DFT results

MgRuGa (Amm2) by r2SCAN → energy above hull 52 meV/atom, cohesive energy 3.86 eV/atom, states at Fermi level 0.40 per eV per atom, unenhanced Sommerfeld coefficient 2.85 mJ/(mol K²), density 7.19 g/cm³
Ca4Cu3In (Pmm2) by r2SCAN → energy above hull 77 meV/atom, cohesive energy 2.98 eV/atom, states at Fermi level 0.61 per eV per atom, unenhanced Sommerfeld coefficient 11.52 mJ/(mol K²), density 3.79 g/cm³
LaMnNi4H7 (F-43m) by r2SCAN → energy above hull 123 meV/atom, cohesive energy 3.49 eV/atom, states at Fermi level 0.19 per eV per atom, unenhanced Sommerfeld coefficient 5.7 mJ/(mol K²), density 6.57 g/cm³
T′-La2PdO4 (I4/mmm) by r2SCAN → energy above hull 43 meV/atom, cohesive energy 6.15 eV/atom, states at Fermi level 0.39 per eV per atom, unenhanced Sommerfeld coefficient 6.37 mJ/(mol K²), density 7.16 g/cm³ [measured: density 7.177 g/cm³ (powder, X-ray)]
NaCuAs2Se4 (Fmm2) by r2SCAN → energy above hull 123 meV/atom, cohesive energy 2.89 eV/atom, states at Fermi level 0.13 per eV per atom, unenhanced Sommerfeld coefficient 2.48 mJ/(mol K²), density 5.08 g/cm³
Sr2Pd4Zn5 (Fmmm) by r2SCAN → energy above hull 26 meV/atom, cohesive energy 3.04 eV/atom, states at Fermi level 0.29 per eV per atom, unenhanced Sommerfeld coefficient 7.6 mJ/(mol K²), density 7.18 g/cm³
Fe2Co3Pt2 (C2/m) by r2SCAN → energy above hull 109 meV/atom, cohesive energy 5.11 eV/atom, states at Fermi level 0.53 per eV per atom, unenhanced Sommerfeld coefficient 8.68 mJ/(mol K²), density 12.61 g/cm³, formation energy with spin-orbit coupling -0.119 eV/atom
Sc2CuAl (P4/mmm) by r2SCAN → energy above hull 13 meV/atom, cohesive energy 4.27 eV/atom, states at Fermi level 0.63 per eV per atom, unenhanced Sommerfeld coefficient 5.88 mJ/(mol K²), density 4.11 g/cm³
ScIr2Sn2 (Pmmn) by r2SCAN → energy above hull 24 meV/atom, cohesive energy 5.61 eV/atom, states at Fermi level 0.27 per eV per atom, unenhanced Sommerfeld coefficient 3.20 mJ/(mol K²), density 11.47 g/cm³, formation energy with spin-orbit coupling -0.634 eV/atom
MoFe2Ge3 (Pmc2_1) by r2SCAN → energy above hull 116 meV/atom, cohesive energy 4.42 eV/atom, states at Fermi level 0.37 per eV per atom, unenhanced Sommerfeld coefficient 5.16 mJ/(mol K²), density 8.08 g/cm³
Zr3SnO (Cmcm) by r2SCAN → energy above hull 98 meV/atom, cohesive energy 6.05 eV/atom, states at Fermi level 0.56 per eV per atom, unenhanced Sommerfeld coefficient 6.60 mJ/(mol K²), density 7.45 g/cm³, formation energy with spin-orbit coupling -1.413 eV/atom
Sc3Ag2Zn9 (Immm) by r2SCAN → energy above hull 34 meV/atom, cohesive energy 2.49 eV/atom, states at Fermi level 0.48 per eV per atom, unenhanced Sommerfeld coefficient 15.8 mJ/(mol K²), density 6.73 g/cm³